Calculated properties

* RaLa2ZnTe5 in I4/mcm: r2SCAN conventional cell volume (36 atoms) 1230 Å³
* GeSi4H2Br in C2/m: r²SCAN+rVV10 conventional cell volume (Z = 4) 661.8 Å³, volume per atom 20.68 Å³
* In4BP5 in Cm: GFN1-xTB (tight binding) conventional cell volume (Z = 2) 463.7 Å³
* In3GaSb2As2 in R3m: vdW-DF-C09 conventional cell volume (hexagonal axes, 48 atoms) 1473 Å³
* LiAgVF6 in P312: r2SCAN conventional cell volume 107.6 Å³, number of atoms in the cell 9, volume per atom 11.96 Å³
* ZrAlC2 in P4/mmm: PBEsol conventional cell volume 45.97 Å³, number of formula units Z 1, volume per atom 11.49 Å³
* Pb6Cd4Se4TeS5 in Pm: SevenNet-0 (machine-learned potential) conventional cell volume (20 atoms) 541.0 Å³
* Hf2Zr2CN3 in P-3m1: r2SCAN conventional cell volume 96.58 Å³, number of atoms in the cell 8, volume per atom 12.07 Å³
* Ti2ZrS3Se3 in P3m1: PBE+D3(BJ) conventional cell volume (9 atoms) 184.0 Å³, volume per atom 20.44 Å³
* Ca6S5 in C2/m: PBEsol conventional cell volume 531.7 Å³, number of atoms in the cell 22
* WIn2AsO8 in Cmmm: PBEsol conventional cell volume (Z = 2) 282.8 Å³
* Y6BSe5 in C2/m: r2SCAN conventional cell volume (Z = 2) 562.3 Å³, volume per atom 23.43 Å³
* CsSrBr3 in Pnma: LDA conventional cell volume (20 atoms) 730.8 Å³
* SrPtSb in P6_3/mmc: r2SCAN conventional cell volume (Z = 2) 163.4 Å³
* NbNiSi in F-43m: MACE-MPA-0 (machine-learned potential) conventional cell volume (Z = 4) 180.8 Å³, volume per atom 15.07 Å³
* CoAuSe2 in R-3m: r2SCAN conventional cell volume (hexagonal axes, 12 atoms) 236.5 Å³, volume per atom 19.71 Å³